Simulation summary

YF3 in Cmcm, at 300 K | r2SCAN | lattice thermal conductivity (κl) along [100]: 6.5 W/mK | lattice thermal conductivity κl in the b direction: 5.2 W/mK | lattice thermal conductivity along the c axis: 6.6 W/mK
rhombohedral LaAlO3 in R-3c, vacancy of Al next to interstitial H | r2SCAN (remark: a level of v_Al–H_i may be missing) | binding energy of the complex ((Va(Al)-H(i))^2- formed from Va(Al)^3- + H(i)^1+, > 0 is attractive): 2.33 eV
Ba2CoSi2O7 in C2/c | r²SCAN+U | B/G: 2.48 | longitudinal speed of sound: 5.24 km/s | sound velocity vT (shear mode): 2.69 km/s | average sound velocity: 3.01 km/s | characteristic Debye temperature Θ: 363 K | minimal lattice thermal conductivity (k_min): 0.97 W/mK
chalcopyrite BeGeAs2, Li substitutional on Be (Li(Be)), under the most favorable growth conditions for the defect | r²SCAN with HSE06 band edges | formation energy for EF in the middle of the band gap: 0.61 eV
Al5Si in Cm | r2SCAN | imaginary dielectric function ε2 (interband only) at 0.5 eV: 267 | imaginary dielectric function ε2 (interband only) at 0.75 eV: 162 | imaginary dielectric function ε2 (interband only) at 1 eV: 97 | imaginary dielectric function ε2 (interband only) at 1.25 eV: 75 | imaginary dielectric function ε2 (interband only) at 1.5 eV: 43 | imaginary dielectric function ε2 (interband only) at 2 eV: 18
Ca3Al2Si3O12 in Ia-3d | PBE0 | characteristic Debye temperature Θ: 825 K [experiment: Debye temperature = 824 K (grossular garnet, 300 K)]
BaSrGa2Sn2 in P4mm | BEEF-vdW | V/N: 32.2 Å³ per atom
RuNiCuAl2 in I4mm, (100) surface, 8.9 Å film | PBEsol | workfunction: 4.16 eV
W2MoSe3STe2 in P1, P1 order with 46% unlike pairs | PET-OMat-S+D3(BJ) (machine-learned potential) | Voigt–Reuss–Hill shear modulus: 34.41 GPa | VRH Young's modulus: 85.56 GPa | maximum zone-centre phonon frequency ω_max of the modelled cell: 384.8 1/cm | configurational energy relative to the ordered Cm structure containing 42% unlike pairs: 5.041 meV per atom | VRH Poisson's ratio: 0.243
W3Te4 in P6_3/m, -1.5% uniaxial deformation along [1-100] | SOGGA | DOS near EF (about ±0.4 eV): 0.548 states/eV per atom | strain energy: 1.767 meV per atom | uniaxial normal stress (compression negative): -1.665 GPa
AgMg2GaS4 in I-42m, (0 0 1) facet, terminated by half a plane of Mg, with 2 S beneath, from the bulk band edges | r2SCAN | VBM depth below vacuum: 7.33 eV
monoclinic LaTaO4(001)/tetragonal CuInS2(110), lattice match 2 | r²SCAN+rVV10 with HSE06 band edges | hole barrier from LaTaO4 into CuInS2: -2.71 eV | electron barrier from CuInS2 into LaTaO4: 1.10 eV
BaZn(CO3)F2 in P6_3/m | r2SCAN | mean phonon frequency ⟨ω⟩ for Ba atoms: 92 1/cm | mean phonon frequency ⟨ω⟩ for Zn atoms: 189 1/cm | mean phonon frequency ⟨ω⟩ for C atoms: 1022 1/cm | mean phonon frequency ⟨ω⟩ for O atoms: 529 1/cm | mean phonon frequency ⟨ω⟩ for F atoms: 234 1/cm
AgInMo2O8 in P-3m1 | r2SCAN | mean atoms-in-molecules (AIM) charge on Ag: 0.76 e | mean atoms-in-molecules (AIM) charge on In: 2.13 e | mean atoms-in-molecules (AIM) charge on Mo: 2.75 e | mean atoms-in-molecules (AIM) charge on O: -1.05 e
ScCu9Ga2 in R-3m | r2SCAN | Sc 3d PDOS at EF (states/eV/Sc atom): 1.23 | Cu 3d PDOS at EF (states/eV/Cu atom): 0.14 | Ga 4s PDOS at EF (states/eV/Ga atom): 0.081 | Ga 4p PDOS at EF (states/eV/Ga atom): 0.52
ThH2Se in Pmmn | r2SCAN | shortest Th–H bond length: 2.29 Å | shortest H–Se bond length: 2.77 Å
RhTi2Te4 in C2/m | r2SCAN | V/N: 23.6 Å³ per atom
Cs3UNp2Se6 in C2/m, 237Np Mössbauer spectrum | r²SCAN+rVV10 | Np Mössbauer shift δ (w.r.t. NpAl2): 25 mm/s
Cu5O4 in P-1 | r²SCAN+U | G-modulus: 35 GPa | Young's modulus (Y): 96 GPa
Be3Al2Si6O18 beryl | r2SCAN | Froehlich coupling parameter of the electron polaron: 1.89 | e⁻ polaron binding energy: 207 meV | electron effective mass including polaronic renormalisation: 0.77 m₀ | hole Fröhlich coupling constant: 4.78 | polaronic binding energy of a hole: 551 meV | averaged LO-phonon energy ELO: 107 meV
CdHg3Zn3Te7 in R3m, biaxially strained by +2.4% in the (0001) plane | r2SCAN | strain energy: 8.835 meV per atom | mean in-plane normal stress in the tension-positive convention: 1.787 GPa
Mg2HgCdTe4 in I-4, light: lamp, lifetime: 1, gap: HSE06, bands: semilocal | HSE06, with r²SCAN's spin-orbit correction | calculated band gap Eg in the photovoltaic cell: 1.74 eV
HZO in Pc, W–La complex (W(Hf)–La(Hf)), ordered mixed crystal | PBE0 (remark: some electrons of La_Hf–W_Hf(-4) may be the host's own; some electrons of La_Hf–W_Hf(-5) may be the host's own; La_Hf–W_Hf(-5) may not be converged) | E(5-/4-) - E_VBM: 5.70 eV
Zr4Pt13Au3 in P-3m1, (0001) facet | PBEsol | workfunction: 5.13 eV